First-principles data

At the HSE06 level, Sr3P2 (P-3m1) shows a calculated band gap of 1.36 eV.
At the HSE06 level, a configurationally random alloy of LaCuxAl1−xO3 (x = 0.375) (R-3c) shows a calculated band gap of 2.15 eV.
At the r2SCAN level, Sc5Nb2O12 (C2/m) ((100) plane strained biaxially by -1%) shows a calculated band gap of 0.00 eV.
According to r2SCAN, LaSc3Co (Pm-3m) has a calculated band gap of 0.00 eV.
According to r2SCAN, HfZrSe2Te2 (P3m1) has a calculated band gap of 0.00 eV.
At the TM level, S (C2/c) (+1.5% shear strain between [010] and [001]) shows a calculated band gap of 2.04 eV. When unstrained S (orthorhombic, Fddd) is measured, the band gap is 2.6 eV.
At the HSE06 level, ZrGeTe3 (Pnma) shows a calculated band gap of 0.41 eV.
At the r2SCAN level, ScPt6Sn (P4/mmm) shows a calculated band gap of 0.00 eV.
According to r²SCAN+rVV10, C4H10BaN8O6 (P-1) has a calculated band gap of 2.21 eV.
At the HSE06 level, KBaSiTe3 (C2/m) shows a calculated band gap of 2.67 eV.
According to HSE06, Sc3In3Ga2N8 (P2/m) ((010) plane strained biaxially by +1.2%) has a calculated band gap of 2.22 eV.
At the mBJ level, HfSiSe (P4/nmm) ((100) plane strained biaxially by +2%) shows a calculated band gap of 0.00 eV.
At the r²SCAN+rVV10 level, Cs3Na2Cl5 (Immm) shows a calculated band gap of 5.50 eV.
According to HSE06, Cs2TiO(P2O7) (Pnma) has a calculated band gap of 5.64 eV.
At the HSE06 level, RbBrCl (I4/mmm) shows a calculated band gap of 3.32 eV.
According to HSE06, gamma-CsPbI3 (Pnma) has a calculated band gap of 2.31 eV.